Calculated properties

With r²SCAN, we obtain for SrSc2Se4 (space group Fd-3m) (on the lattice of SrLu2Se4) a lowest zone-centre optic mode frequency (negative when imaginary) of 67.49 cm-1, a direction-averaged optical dielectric constant of 5.802, a long-wavelength refractive index n∞ averaged over polarisation directions of 2.409 and a birefringence (ne − no) of 0.000.